First-principles data

When GeTe$_{2}$ in Fdd2 ((001) biaxial strain, ε = -1.5%) is calculated with DFT-r2SCAN, the lowest optical phonon at the zone centre (negative if imaginary) is 14.77 cm⁻¹.
We ran r2SCAN+D3(BJ) on 2H-NbS2 in P63/mmc (+2% uniaxial strain along [11-20]) and found that its lowest optical phonon at the zone centre (negative if imaginary) is 33.67 cm⁻¹.
We ran DFT-r2SCAN on CsCu$_{2}$BiCl$_{6}$ in R$\bar{3}$ (-1% strain applied along the [0001] axis) and found that its lowest optical phonon at the zone centre (negative if imaginary) is 23.36 cm⁻¹, its mean electronic relative permittivity is 3.307, its long-wavelength refractive index (mean over directions) is 1.818 and its birefringence (extraordinary less ordinary index) is -0.311.
When CaRh$_{2}$GaSi in I4mm (pressurized to 5 GPa) is calculated with DFT-HSE06, the lowest optical phonon at the zone centre (negative if imaginary) is 165.6 cm⁻¹.
We ran SevenNet-0 (machine-learned potential) on AgGeSeF in P4/nmm and found that its lowest optical phonon at the zone centre (negative if imaginary) is -93.72 cm⁻¹.
When ScAl3N4 in R3m (+1.5% biaxial strain in the (0001) plane, other dimensions held) is calculated with DFT-PBEsol, the lowest optical phonon at the zone centre (negative if imaginary) is 101.5 cm⁻¹, the mean electronic relative permittivity is 5.437, the long-wavelength refractive index (mean over directions) is 2.332 and the birefringence (extraordinary less ordinary index) is -0.056.
When ZnHg$_{3}$S$_{3}$Te in Pmn2$_{1}$ is calculated with PET-OMat-S+D3(BJ) (machine-learned potential), the lowest optical phonon at the zone centre (negative if imaginary) is 14.92 cm⁻¹.
When WTiAl$_{10}$ in P312 is calculated with PET-OMat-S (machine-learned potential), the lowest optical phonon at the zone centre (negative if imaginary) is 135.3 cm⁻¹.
When MgSnBr$_{6}$ in R$\bar{3}$ ((0001) biaxial strain, ε = +1.5%) is calculated with DFT-r2SCAN, the lowest optical phonon at the zone centre (negative if imaginary) is 54.84 cm⁻¹, the mean electronic relative permittivity is 4.399 and the long-wavelength refractive index (mean over directions) is 2.097.
We ran DFT-PBEsol on Ba$_{3}$LaO$_{4}$ in C2/m ((001) biaxial strain, ε = -1.5%) and found that its lowest optical phonon at the zone centre (negative if imaginary) is 78.50 cm⁻¹.
We ran r2SCAN+rVV10 on orthorhombic CuGeO$_{3}$ (remark: not the ground state) and found that its lowest optical phonon at the zone centre (negative if imaginary) is 58.20 cm⁻¹.
When cubic spinel Ge$_{2}$SiN$_{4}$ is calculated with DFT-r2SCAN, the lowest optical phonon at the zone centre (negative if imaginary) is 150.3 cm⁻¹, the mean lattice thermal conductivity at 300 K is 51.97 W/(m K) and the mean lattice thermal conductivity at 300 K with a single isotope of each element is 55.49 W/(m K).
When CdY$_{2}$Ag in P4/mmm is calculated with DFT (LDA), the lowest optical phonon at the zone centre (negative if imaginary) is 77.08 cm⁻¹.
When Ga$_{2}$Al$_{3}$N$_{5}$ in Imm2 (pressurized to 20 GPa) is calculated with DFT-r2SCAN, the lowest optical phonon at the zone centre (negative if imaginary) is 132.9 cm⁻¹, the mean lattice thermal conductivity at 300 K is 153.1 W/(m K) and the mean lattice thermal conductivity at 300 K with a single isotope of each element is 165.3 W/(m K).
When AuGaO$_{2}$ in P6$_{3}$/mmc is calculated with DFT-PBEsol, the lowest optical phonon at the zone centre (negative if imaginary) is 48.33 cm⁻¹.
When ZrCo4Sn in F-43m is calculated with DFT-r2SCAN, the lowest optical phonon at the zone centre (negative if imaginary) is 73.73 cm⁻¹.
We ran rev-vdW-DF2 on SiO$_{2}$ in P$\bar{3}$m1 and found that its lowest optical phonon at the zone centre (negative if imaginary) is 543.5 cm⁻¹.
When Hf4RuCo in I422 is calculated with DFT-PBEsol, the lowest optical phonon at the zone centre (negative if imaginary) is 68.31 cm⁻¹.
We ran DFT-PBEsol on Fr$_{2}$AgAsCl$_{6}$ in Fm$\bar{3}$m and found that its lowest optical phonon at the zone centre (negative if imaginary) is 39.83 cm⁻¹, its mean electronic relative permittivity is 5.392, its long-wavelength refractive index (mean over directions) is 2.322 and its birefringence (extraordinary less ordinary index) is 0.000.
We ran PET-OMat-S (machine-learned potential) on tetragonal TaNi$_{3}$ ((100) biaxial strain, ε = -2.4%) and found that its lowest optical phonon at the zone centre (negative if imaginary) is 169.4 cm⁻¹.
When stannite-type CuMn2InSe4 in I-42m (-2.25% biaxial strain in the (001) plane) is calculated with SevenNet-0 (machine-learned potential), the lowest optical phonon at the zone centre (negative if imaginary) is 52.63 cm⁻¹.
We ran DFT-PBEsol on LaSH in P6$_{3}$/mmc and found that its lowest optical phonon at the zone centre (negative if imaginary) is 100.1 cm⁻¹.
When Ru$_{3}$Zn in P$\bar{6}$m2 ((10$\bar{1}$0) biaxial strain, ε = +2%) is calculated with DFT-PBEsol, the lowest optical phonon at the zone centre (negative if imaginary) is 86.19 cm⁻¹.
When Heusler MnFe$_{2}$Ga is calculated with DFT-r2SCAN (remark: not the ground state), the lowest optical phonon at the zone centre (negative if imaginary) is 175.6 cm⁻¹.
We ran PET-OMat-S+D3(BJ) (machine-learned potential) on 1T-HfS$_{2}$ in P$\bar{3}$m1 ((0001) biaxial strain, ε = +1%) and found that its lowest optical phonon at the zone centre (negative if imaginary) is 141.9 cm⁻¹.
We ran DFT-HSE06 on Ga$_{4}$NAs$_{3}$ in Pmm2 and found that its lowest optical phonon at the zone centre (negative if imaginary) is 72.58 cm⁻¹.
When Al$_{2}$PAs in P$\bar{4}$m2 is calculated with PET-OMAD-S+D3(BJ) (machine-learned potential), the lowest optical phonon at the zone centre (negative if imaginary) is 102.1 cm⁻¹.
When Cd8S6SeTe in R3m (+2% uniaxial strain along [0001], other dimensions held) is calculated with PET-OMAD-S (machine-learned potential), the lowest optical phonon at the zone centre (negative if imaginary) is 18.36 cm⁻¹.
When IrRhScSi2 in I-4m2 is calculated with DFT-r2SCAN, the lowest optical phonon at the zone centre (negative if imaginary) is 127.8 cm⁻¹.
We ran MACE-MPA-0 (machine-learned potential) on PdPtFeTe$_{6}$ in P312 and found that its lowest optical phonon at the zone centre (negative if imaginary) is 63.51 cm⁻¹.
When Nb$_{2}$Co$_{3}$Cu in R$\bar{3}$m is calculated with DFT-r2SCAN (remark: doubtful: the cells may be in different spin or electronic states, so their differences needn't come from the stated change), the lowest optical phonon at the zone centre (negative if imaginary) is -89.96 cm⁻¹.
We ran DFT-r2SCAN on MgGa$_{2}$GeN$_{4}$ in Pmm2 and found that its lowest optical phonon at the zone centre (negative if imaginary) is 143.9 cm⁻¹, its mean lattice thermal conductivity at 300 K is 64.83 W/(m K) and its mean lattice thermal conductivity at 300 K with a single isotope of each element is 69.88 W/(m K).